Simulation summary

## CsIn5S8 (C2/m)
the study of doping limits (r2SCAN, against HSE06's band edges) results
CBM energy minus n-type Fermi-level pinning energy: 0.28 eV

## Rb3PrSm2Se6 (C2/m)
r2SCAN+rVV10 shifted to the HSE06 gap results
refractive index at 589 nm normal to the ab plane: 2.32
n_b(589 nm): 2.49
refractive index for 589 nm light polarised parallel to the a-axis: 2.49

## FePd2O6 (P-31m)
r2SCAN+rVV10 results
formation enthalpy: -0.71 eV/atom

## Tl3BiCl6 (P42/m), holes
HSE06 + SOC results
Seebeck coefficient S at T = 300 K and doping concentration 1e+18 cm⁻³: 531 μV K⁻¹
Seebeck coefficient S at T = 300 K and doping concentration 1e+19 cm⁻³: 335 μV K⁻¹
Seebeck coefficient S at T = 300 K and doping concentration 1e+20 cm⁻³: 156 μV K⁻¹
Seebeck coefficient S at T = 300 K and doping concentration 1e+21 cm⁻³: 52 μV K⁻¹

## HfVAs (Pnma)
DFT (r2SCAN) results
incompressibility K: 137 GPa

## La2Cu2O5 (C2/c)
r2SCAN+U results
energy relative to competing phases: 30 meV/atom

## Fm-3m TaC (100)/F-43m InAs (100)
r2SCAN+rVV10 results
minimum interfacial distance: 2.38 angstrom
dipole-induced potential shift at the interface: -0.335 eV

## TiTaB2 (Amm2)
DFT (r2SCAN) results
plasma frequency ω_p: 5.0 eV
root-mean-square Fermi velocity: 0.53 ×10⁶ m/s
logarithmic moment ω_ln of the Eliashberg function: 37 meV
Allen–Dynes root-mean-square phonon frequency ω_2: 50 meV
product λ⟨ω²⟩ of electron-phonon coupling strength and mean-square phonon energy: 740 meV²
phonon energy at 50% of the integrated e-ph coupling strength λ: 36 meV

## Sr2CuF8 (C2/m)
DFT (r2SCAN) results
DOS at the Fermi level: 0.10 per eV per atom

## Lu3BiSe2 (P-3m1)
DFT (r2SCAN) results
formation enthalpy: -1.45 eV/atom

## CaFe4Sb12 (Im-3)
HSEsol results
remark: perhaps far from converged in the k-mesh
T_D: 317 K

## Sr2CoReO6 (P21/c)
r2SCAN+U results
absolute value of the nuclear quadrupole coupling constant of cobalt: 98.8 MHz
highest-frequency Co NQR line: 20.5 MHz
main component V_zz of the EFG tensor at Re: 17.4 ×10²¹ V/m²
EFG asymmetry (Re): 0.75
absolute value of the nuclear quadrupole coupling constant of rhenium: 815 MHz
highest-frequency Re NQR line: 225 MHz

## stannite Cu2CdSnS4
DFT (r2SCAN) results
bulk modulus K: 72 GPa

## InSbSe3, Ti substituting for In in a sheet, 1 in 4
PBEsol+SOC results
remark: doubtful
net spin magnetization integrated over the cell: 0.333 Bohr magnetons
maximum site-projected spin moment: 0.212 Bohr magnetons
maximum on-site orbital magnetic moment (absolute value): 0.011 Bohr magnetons

## Ruddlesden-Popper K3Mn2F7
r2SCAN+U+rVV10 results
bulk modulus K: 58 GPa

## YNi4Sn6 (I-42m), 119Sn Mössbauer parameters
DFT (r2SCAN) results
⟨δ⟩ relative to CaSnO3 or SnO2: 1.98 mm/s

## WSiO5 (Cc)
DFT (r2SCAN) results
ε_static (point-charge screening): 10.2

## AuRhF6 (R-3)
DFT (r2SCAN) results
u_rms,∥c(Au, 298 K): 0.089 angstrom
r.m.s. amplitude of thermal vibration of Au transverse to the c-axis at T = 298 K: 0.091 angstrom
u_rms,∥c(Rh, 298 K): 0.085 angstrom
r.m.s. amplitude of thermal vibration of Rh transverse to the c-axis at T = 298 K: 0.088 angstrom
u_rms,∥c(F, 298 K): 0.131 angstrom
r.m.s. amplitude of thermal vibration of F transverse to the c-axis at T = 298 K: 0.117 angstrom

## Sn3Ge4C (P3m1)
AM05 results
average DOS within approximately ±0.2 eV of the Fermi level: 0.128 states/eV per atom

## BaIrZnAl2 (P4/mmm)
DFT (r2SCAN) results
net magnetization: 0.048 T
degree of spin polarisation at the Fermi energy: -19 %

## In7Te (Fm-3m)
DFT (r2SCAN) results
remark: elastically unstable
elastic constant C11: 27.9 GPa
elastic constant C12: 38.6 GPa
elastic constant C44: 6.9 GPa

## MgHg2CdS4 (I-42m)
r2SCAN+rVV10 and r2SCAN results
longitudinal piezoelectric e constant maximised over direction: 0.63 C m⁻²
maximum longitudinal piezoelectric coefficient d_33*: 13.9 pC/N
max. shear d coefficient: 26.5 pC/N
magnitude of the hydrostatic piezoelectric coefficient d_h: 0.0 pC/N
effective g_33 along the optimum direction: 107 mV m/N
largest squared thickness coupling factor: 3.6 %

## Ba3Cu2Fe2O5Se2 (I4/mmm)
DFT (r2SCAN) results
energy above hull (E_hull): 9 meV/atom
cohesion energy: 4.93 eV/atom
D_calc: 6.40 g/cm^3

## NaGdTe2 (R-3m)
r2SCAN + SOC results
orbital magnetic moment of gadolinium with spins along [123]: 0.022 Bohr magnetons
orbital moment of Gd for a-axis magnetisation: 0.020 Bohr magnetons